Simulation summary

VCo₂Al (#225) by MACE-MPA-0 (machine-learned potential) -> volume of the unit cell (16 atoms) 189.9 Å³
LaCoGa₄ (#51) by r2SCAN meta-GGA -> unit cell volume (12 atoms) 214.4 Å³
LaTaO₄ (#13) by MACE-MPA-0 (machine-learned potential) -> volume of the unit cell (12 atoms) 168.9 Å³
YScInN₃ (#107) by PET-OMAD-S (machine-learned potential) -> unit-cell volume 152.8 Å³, number of formula units Z 2
Li₂CuSb (#194) by DFT-LDA -> unit-cell volume (Z = 2) 134.1 Å³, volume per atom 16.76 Å³
Mg2PdPt (I4/mmm) by r2SCAN meta-GGA -> conventional cell volume (Z = 2) 124.3 Å³
MgSnP (#129) by SevenNet-0 (machine-learned potential) -> unit cell volume 162.3 Å³, number of formula units Z 2
CsCuRhF₆ (#74) by r²SCAN+U -> unit cell volume 565.9 Å³, number of atoms in the cell 36, volume per atom 15.72 Å³
SrMgAu2Ga2 (P-3m1) by HSE06 hybrid DFT -> volume of the unit cell 130.1 Å³, number of atoms in the cell 6
Cr₇TcN₁₆ (#187) by r2SCAN meta-GGA -> volume of the unit cell (24 atoms) 193.0 Å³
4H-ZnS by MACE-MPA-0 (machine-learned potential) -> volume of the unit cell (8 atoms) 161.9 Å³, volume per atom 20.24 Å³
Cd4BeSeTe4 (R3m) by r2SCAN meta-GGA -> unit cell volume (hexagonal axes, Z = 3) 941.7 Å³
TiWN₂ (#59) by PET-OMat-S (machine-learned potential) -> unit cell volume 79.06 Å³, number of formula units Z 2
Cr₂GaN (#160) by r2SCAN meta-GGA -> cell volume V (hexagonal axes, 12 atoms) 140.2 Å³
Ru₇Rh (#225) by PET-OMat-S (machine-learned potential) -> unit-cell volume 442.6 Å³, number of formula units Z 4
Hf2Mo2C3 (C2/m) by r2SCAN meta-GGA -> conventional cell volume 178.1 Å³, number of atoms in the cell 14
bcc Fe (Im-3m) by r2SCAN meta-GGA -> volume of the unit cell (2 atoms) 23.54 Å³
TlHfTeSe (#156) by r²SCAN+rVV10 -> cell volume V (Z = 1) 118.1 Å³
HfMoO₄(TeO₃) (#146) by r2SCAN meta-GGA -> unit cell volume (hexagonal axes, 30 atoms) 577.5 Å³
SrCdYTaO₆ (#216) by r2SCAN meta-GGA -> unit cell volume 558.9 Å³, number of atoms in the cell 40, volume per atom 13.97 Å³
Ta₃VW₂C₃ (#156) by HSE06 hybrid DFT -> conventional cell volume 114.7 Å³, number of formula units Z 1
SnO₂ (#12) by DFT (PBEsol) -> unit cell volume 338.8 Å³, number of formula units Z 8
calcite-type AlBO₃ by DFT (PBEsol) -> unit cell volume (hexagonal axes, 30 atoms) 238.3 Å³, volume per atom 7.943 Å³
Hf₂ZrGeO₈ (#25) by PET-OMat-S (machine-learned potential) -> cell volume (Z = 1) 134.5 Å³